ThRu3Si2 in P6/mmm / PBE / unit cell volume 99.48 Å³ / number of formula units Z 1
Ge4SnSTe4 in R-3m / BEEF-vdW / unit-cell volume (hexagonal axes) 830.1 Å³ / number of atoms in the cell 30
InGa3N4 in P63mc / r2SCAN / conventional cell volume 197.9 Å³ / number of formula units Z 2 / volume per atom 12.37 Å³
SrCdSb2 in Pnma, No. 62 / r2SCAN / volume of the conventional unit cell 483.5 Å³ / number of formula units Z 4
Zn5CdTe6 in P31m, No. 157 / r2SCAN / unit cell volume (12 atoms) 355.3 Å³
HfZr2TiO8 in P-42m, No. 111 / MACE-MPA-0 (machine-learned potential) / unit-cell volume 134.3 Å³ / number of atoms in the cell 12 / volume per atom 11.19 Å³
RbCaSb in P4/nmm, No. 129 / r2SCAN / volume of the unit cell 246.8 Å³ / number of formula units Z 2
YCoC2 in Amm2 / LDA / conventional cell volume 91.02 Å³ / number of formula units Z 2
Sm3GaO6 in Cmc2_1, No. 36 / r2SCAN / volume of the conventional unit cell 570.0 Å³ / number of formula units Z 4 / volume per atom 14.25 Å³
ScZrS in P4/nmm, No. 129 / PBEsol / cell volume V 117.2 Å³ / number of formula units Z 2
La2PtZnGe2 in P-6m2 / PBE / conventional cell volume 142.2 Å³ / number of atoms in the cell 6
thallium lead iodide (TlPbI3) in Cmcm, No. 63 / r2SCAN / unit cell volume (Z = 4) 845.3 Å³
Ba2Ca3Mg2 in Cmmm, No. 65 / r²SCAN+rVV10 / unit cell volume (Z = 2) 588.1 Å³ / volume per atom 42.01 Å³
C22H12O4 in P-1 / r²SCAN+D3(BJ) / cell volume V 740.1 Å³ / number of formula units Z 2
BaLaAu4 in Cmmm, No. 65 / vdW-DF3-opt2 / cell volume 312.4 Å³ / number of formula units Z 2
bct Sn in I4/mmm / LDA+SOC / conventional cell volume 51.15 Å³ / number of atoms in the cell 2
SnSSe in R3m, No. 160 / LDA (remark: doubtful: it relaxed to a cell whose proportions differ from the given one's by over 8%) / unit cell volume (hexagonal axes) 196.5 Å³ / number of formula units Z 3
K2BiNbO6 in P4/mmm / PBEsol / volume of the unit cell 136.4 Å³ / number of formula units Z 1
TiNbW2Al12 in Pmmm, No. 47 / PET-OMAD-S (machine-learned potential) / unit cell volume (Z = 1) 242.9 Å³
NiAg in P-6m2, No. 187 / EAM (force field) / unit cell volume 29.08 Å³ / number of atoms in the cell 2
RbCoGaF6 in P-31m / MACE-MPA-0 (machine-learned potential) / cell volume (Z = 2) 317.7 Å³
Cs2NaGdH2F4 in P-3m1, No. 164 / HSE06 / unit cell volume (Z = 3) 592.2 Å³
ZrNbAl in I4/mmm / r2SCAN / unit cell volume 233.4 Å³ / number of atoms in the cell 12 / volume per atom 19.45 Å³
WMoS4 in Cm, No. 8 / GFN1-xTB (tight binding) (remark: doubtful: it relaxed to a cell whose proportions differ from the given one's by over 8%) / conventional cell volume (12 atoms) 206.1 Å³